crystal  symmetry  method  remark  result
LiCuO2  I4_1/amd, #141  r2SCAN+U+rVV10  -  net moment per formula unit 0.00 μB
MoPd7  I4/mmm, #139  r2SCAN  the magnetic order is undecided  total magnetic moment 0.00 μB per formula unit
PdFe5Pt  Cm  r2SCAN  another spin order may be lower  net magnetic moment per formula unit 15.25 μB
Sr2FeInO5  Cmc2_1, #36  r2SCAN+U  -  net magnetic moment 0.00 μB per formula unit
VSnTe4  P2/m  LDA  -  total spin moment 0.00 μB/formula unit
B35 CoSn  -  r2SCAN  -  total magnetic moment 0.00 μB/formula unit
MnTi3N3  P4/mmm, #123  r2SCAN  -  magnetic moment 0.00 μB/formula unit
Fe2Co3Ge  P-3m1, #164  r2SCAN  -  magnetic moment 10.99 μB/formula unit
AlSb  -  r2SCAN+rVV10  -  magnetic moment per formula unit 0.00 μB
LaO(O2)  Cmcm, #63  r2SCAN  the magnetic order is undecided  net magnetic moment per formula unit 0.00 μB
Pb2MnReO6  I4mm  r2SCAN+U  -  net moment per formula unit 0.00 μB
Ti2O3  P-4m2, #115  r2SCAN+rVV10  -  total magnetic moment 0.00 μB/formula unit
Pb6TeO6F6  R-3, #148  r2SCAN  -  total spin moment per formula unit 0.00 μB
LaRh6As4  P-6m2, #187  r2SCAN  -  total magnetic moment 0.00 μB/formula unit
LaVO3  Pm-3m, #221  r2SCAN  doubtful; another spin order may be lower  total magnetic moment 2.0 μB per formula unit
distorted 1T-NbTe2  -  optB86b-vdW  -  total spin moment per formula unit 0.00 μB